DFT results

formula	symmetry	functional	near-Fermi-level density of states (DOS, window half-width ≈ 0.4 eV) [states/eV per atom]
tetragonal YTiGe (yttrium titanium germanide)	P4/nmm, tetragonal	r2SCAN	0.930